DFT results

With DFT (r2SCAN), we obtain for Ga$_{2}$Cu$_{8}$ScGd in P-4m2 a unit cell volume of 170.2 Å³ and a number of formula units Z of 1.